{"compound": "Cu2Ga2Se3S", "space_group": "No. 5", "method": "DFT-PBEsol", "volume of the conventional unit cell [Å³]": 329.9, "number of atoms in the cell": 16, "volume per atom [Å³]": 20.62}
{"compound": "KSr3Zn2", "space_group": "No. 99", "method": "SevenNet-0 (machine-learned potential)", "unit-cell volume (6 atoms) [Å³]": 245.3}
{"compound": "Mg2STe", "space_group": "No. 115", "method": "r²SCAN+rVV10", "volume of the unit cell (4 atoms) [Å³]": 109.7}
{"compound": "Ti2AgH2", "space_group": "I4/mmm", "method": "DFT-r2SCAN", "unit-cell volume [Å³]": 110.3, "number of formula units Z": 2, "volume per atom [Å³]": 11.03}
{"compound": "Hg2ZnF8", "space_group": "No. 2", "method": "r²SCAN+rVV10", "unit cell volume (11 atoms) [Å³]": 144.8}
{"compound": "NaLi3Zn2O4", "space_group": "No. 5", "method": "DFT-r2SCAN", "volume of the conventional unit cell [Å³]": 213.0, "number of formula units Z": 2}
{"compound": "Pr4O4S3", "space_group": "No. 38", "method": "DFT-r2SCAN", "unit cell volume (22 atoms) [Å³]": 430.1}
{"compound": "Sc4AuHgC2", "space_group": "No. 187", "method": "PET-OMAD-S (machine-learned potential)", "unit cell volume [Å³]": 134.5, "number of formula units Z": 1, "volume per atom [Å³]": 16.82}
{"compound": "YAuSn", "space_group": "P63mc", "method": "DFT-PBE", "unit cell volume [Å³]": 143.5, "number of atoms in the cell": 6}
{"compound": "La3PS2", "space_group": "No. 12", "method": "DFT-PBEsol", "volume of the unit cell (24 atoms) [Å³]": 605.2}
{"compound": "SrCaTi2O6", "space_group": "No. 123", "method": "rigid-ion Morse (force field)", "volume of the conventional unit cell [Å³]": 117.3, "number of atoms in the cell": 10}
{"compound": "AuAlS2", "space_group": "No. 13", "method": "N12", "volume of the unit cell [Å³]": 145.0, "number of atoms in the cell": 8}
{"compound": "Mn4AgC2As", "space_group": "No. 187", "method": "PET-OMat-S (machine-learned potential)", "cell volume V [Å³]": 94.35, "number of atoms in the cell": 8, "volume per atom [Å³]": 11.79}
{"compound": "Mg2PdAu3Zn10", "space_group": "No. 8", "method": "PET-OMat-S (machine-learned potential)", "cell volume V (32 atoms) [Å³]": 528.1}
{"compound": "Pb2O3", "space_group": "No. 14", "method": "DFT-r2SCAN", "unit-cell volume (20 atoms) [Å³]": 312.6}
{"compound": "Rb2Zn10P3I13", "space_group": "No. 8", "method": "r²SCAN+rVV10", "unit cell volume [Å³]": 1837, "number of formula units Z": 2}